First-principles data

- Co4CuAgAl4 (Pm): r2SCAN (remark: another spin order may be lower) magnetic moment 5.79 μB/formula unit
- PuBr3-type neodymium(III) bromide: HSE03 (remark: other calculations of this phase find no net moment) total magnetic moment per formula unit 3.0 μ_B
- BaSc2OTe2 (P4/mmm): r2SCAN (remark: the magnetic order is undecided) total spin moment per formula unit 0.00 μB
- Zr2VMn3 (P63/mmc): r2SCAN (remark: the magnetic order is undecided) magnetic moment 4.04 μB per formula unit
- AgSH (R3m): r²SCAN+rVV10 total spin moment 0.00 μB/formula unit
- Rh2NiCu5 (C2/m): v2-sregTM (remark: another spin order may be lower) total magnetic moment per formula unit 0.90 μB
- SrTl3 (Pm-3m): PBE total spin moment per formula unit 0.00 μB
- EuBi11O11(SO3)6F (P1): r2SCAN (remark: the magnetic order is undecided) total magnetic moment per formula unit 6.84 μ_B
- GdIn (Pm-3m): r2SCAN (remark: another spin order may be lower) total magnetic moment per formula unit 7.38 μB
- lead diiodide (Pmmn): r²SCAN+rVV10 total spin moment per formula unit 0.00 μB
- Ca8Mo15O32Se (P1): r²SCAN+U magnetic moment 2.00 μB per formula unit
- Cs4AuBi3 (P21): r²SCAN+rVV10 net moment per formula unit 0.00 μB